Computed values

- In2MnCuTe4 (I-42m, tetragonal): r2SCAN+rVV10 occupation n_5p per In atom 1.6, occupation n_5s per Te atom 1.7, occupied Te 5s band centre relative to E_F -12.44 eV, occupation n_5p per Te atom 4.5, occupied Te 5p band centre relative to E_F -4.00 eV
- BiNi2Sr5 (I4/mcm, tetragonal): Ziman's formula (on r2SCAN's electron-phonon coupling, with PBEsol's spin-orbit correction) phonon-limited TCR at room temperature (r2SCAN, including any SOC correction) 0.339 % per K
- Cu5Ba2F14 (C2/c, monoclinic): r²SCAN compression modulus 62 GPa
- Pd12Pt3Au (P4/mmm): r2SCAN with spin–orbit coupling spin contribution to the magnetization 0.24 T
- Bi4Se2S (R-3m, rhombohedral): HSE06 with spin-orbit coupling SOC-included electronic gap at the HSE06 level 0.00 eV, topologically nontrivial band gap calculated with HSE06 0.00 eV
- Zr2Ru3Sb2 (R3m): r²SCAN maximum phonon frequency 271 cm⁻¹, highest zone-centre LO frequency 271 cm⁻¹, mean vibrational frequency 172 cm⁻¹, Debye temperature from the mean lattice vibrational frequency 329 K, largest phonon band gap 0 cm⁻¹, energy of zero-point lattice vibrations 31.9 meV atom⁻¹
- BaCuGe3 (I4mm): r²SCAN lowest q = 0 optical phonon frequency ν_opt (minus sign if imaginary) 100.5 cm⁻¹
- Mg2Ba13 (P-1, triclinic): r²SCAN C11 16.6 GPa, C12 5.0 GPa, C13 4.4 GPa, C22 16.4 GPa, C23 5.4 GPa, C33 16.9 GPa
- SnBr4·5H2O (C2/c, monoclinic): HSE06 calculated energy band gap 3.56 eV
- Zr3N2 (R3m): PBEsol mean atomic volume 14.2 Å³/atom
- Li2NaBP2O8 (P-1, triclinic), hole-type charge carriers: r2SCAN with spin–orbit coupling highest power factor normalised by the relaxation time at room temperature 6.2 ×10¹⁰ W/(m K² s), highest power factor normalised by the relaxation time at 600 K 9.8 ×10¹⁰ W/(m K² s), highest power factor normalised by the relaxation time at 900 K 10 ×10¹⁰ W/(m K² s)
- (001)-oriented CoFeSrGe2 surface (I-4m2, tetragonal), a half-occupied layer of Sr termination above Ge: r²SCAN half the trace of the surface stress tensor (tensile positive) 0.9 N/m